- C19H12ClF3O3 (P-1, No. 2): r2SCAN+rVV10 2p-projected electron count per C site in the occupied bands 2.6, occupied C 2p band center relative to the valence band maximum -5.17 eV, 1s-projected electron count per H site in the occupied bands 0.6, occupied H 1s band center relative to the valence band maximum -6.36 eV, 2p-projected electron count per O site in the occupied bands 4.5, occupied O 2p band center relative to the valence band maximum -4.51 eV
- Co3Ge2Si (P1, No. 1): DFT (r2SCAN) 3p-projected electron count per Si site in the occupied bands 2.8, occupied Si 3p band center relative to the Fermi level -5.05 eV
- MgBe2Te3 (Cc, No. 9), absolute temperature 600 K: r2SCAN+rVV10 phonon thermal conductivity in the a direction inside one 100 nm grain 4.2 W/(m K), grain-interior phonon thermal conductivity parallel to b at 100 nm grain size 3.8 W/(m K), c-axis lattice thermal conductivity of a single 100 nm grain 4.2 W/(m K)
- Sc3RuB7 (Cmcm, No. 63): DFT (r2SCAN) (remark: metallic, and in good metals electrons carry most of the heat) ratio of bulk to shear moduli (K/G) 1.10, speed of longitudinal sound waves 9.88 km s⁻¹, speed of sound (transverse waves) 6.34 km s⁻¹, Debye velocity 6.96 km s⁻¹, θD 957 K, κ_min 2.7 W/(m K)